DFT results

Ba2AuP (R-3m) by PBEsol+D3 => volume of the conventional unit cell (hexagonal axes) 411.1 Å³, number of formula units Z 3, volume per atom 34.26 Å³
O2 Si1 Sn2 (I-4m2, #119) by DFT (LDA) => volume of the conventional unit cell 183.9 Å³, number of atoms in the cell 10
Al4 As3 P1 (Amm2, #38) by DFT (LDA) => volume of the conventional unit cell 347.5 Å³, number of formula units Z 2
Be7 O11 Si2 (P21, #4) by DFT-r2SCAN => volume of the conventional unit cell (80 atoms) 647.2 Å³
Zr2InN (R-3m) by DFT-r2SCAN => volume of the conventional unit cell (hexagonal axes, Z = 3) 209.7 Å³
Ba2 S5 W1 (P21/c, #14) by r2SCAN+rVV10 => volume of the conventional unit cell 927.4 Å³, number of formula units Z 4
In1 S6 Tm3 (Pnnm, #58) by DFT-r2SCAN => volume of the conventional unit cell 824.8 Å³, number of formula units Z 4
LiCrS2 (Pnnm) by r2SCAN+rVV10 => volume of the conventional unit cell 118.3 Å³, number of formula units Z 2
nickel pyrovanadate (P21/c, #14) by r2SCAN+U => volume of the conventional unit cell (44 atoms) 499.8 Å³
Eu1 Pt2 Sr1 (Cmcm, #63) by DFT-r2SCAN => volume of the conventional unit cell 403.2 Å³, number of atoms in the cell 16
O9 Ta2 V4 (P-3c1, #165) by DFT-r2SCAN => volume of the conventional unit cell (Z = 2) 328.8 Å³
rubidium tellurate (I4/mmm, #139) by mBEEF => volume of the conventional unit cell 230.9 Å³, number of formula units Z 2, volume per atom 16.50 Å³
Ag2 Ni1 Sn1 (Pmn21, #31) by DFT-r2SCAN => volume of the conventional unit cell (Z = 2) 132.4 Å³
Bi2 Co1 In2 Ni1 (R3m, #160) by BEEF-vdW => volume of the conventional unit cell (hexagonal axes, 18 atoms) 407.7 Å³
La4Cr4O11 (Pm) by r2SCAN+U => volume of the conventional unit cell 235.6 Å³, number of atoms in the cell 19
Au1 Ge1 Li2 (F-43m, #216) by DFT-PBEsol => volume of the conventional unit cell 232.4 Å³, number of atoms in the cell 16
Ag1 Bi1 Sr1 (P63/mmc, #194) by r2SCAN+rVV10 => volume of the conventional unit cell (Z = 2) 177.2 Å³
K3 O3 Ru1 (Cmcm, #63) by DFT-r2SCAN => volume of the conventional unit cell 552.2 Å³, number of formula units Z 4, volume per atom 19.72 Å³
mercury(I) iodide (I4/mmm, #139) by PET-OMAD-S+D3(BJ) (machine-learned potential) (remark: doubtful: it relaxed to a cell whose proportions differ from the given one's by over 8%) => volume of the conventional unit cell (8 atoms) 250.4 Å³
Ni1 P1 Ti1 (Pnma, #62) by DFT-r2SCAN => volume of the conventional unit cell (12 atoms) 147.7 Å³, volume per atom 12.31 Å³
AlPO4 (I-4) by DFT-PBE => volume of the conventional unit cell (Z = 2) 192.2 Å³, volume per atom 16.02 Å³
Ga1 Ir1 O4 (I41md, #109) by DFT-r2SCAN => volume of the conventional unit cell 247.4 Å³, number of formula units Z 4
F6 Fe1 K2 (C2/m, #12) by r2SCAN+U => volume of the conventional unit cell 253.4 Å³, number of formula units Z 2
Ca3Ag3As2Sb (P-62m) by PET-OMat-S (machine-learned potential) => volume of the conventional unit cell 206.6 Å³, number of atoms in the cell 9
ordered In0.25Ga0.75SeI (P1, #1) by r2SCAN+D3(BJ) => volume of the conventional unit cell (12 atoms) 394.7 Å³, volume per atom 32.89 Å³
Co2Zn2SnSi (Amm2) by MACE-MPA-0 (machine-learned potential) => volume of the conventional unit cell 185.0 Å³, number of formula units Z 2
antiperovskite Sr3SbN (Pm-3m) by DFT-PBE => volume of the conventional unit cell (5 atoms) 141.2 Å³, volume per atom 28.23 Å³
α-aluminum by DFT-PBEsol => volume of the conventional unit cell 64.58 Å³, number of atoms in the cell 4
CeGdNi2 (Amm2) by DFT-r2SCAN => volume of the conventional unit cell (Z = 2) 162.1 Å³
La2 Nd4 Si1 Te5 (P-3m1, #164) by rev-vdW-DF2 => volume of the conventional unit cell 380.3 Å³, number of atoms in the cell 12, volume per atom 31.69 Å³
Mo3 Nb4 Pt1 (Pmmm, #47) by GAM => volume of the conventional unit cell (Z = 1) 134.9 Å³
Be1 S2 Te2 Zn3 (Cmm2, #35) by DFT (LDA) => volume of the conventional unit cell 336.8 Å³, number of atoms in the cell 16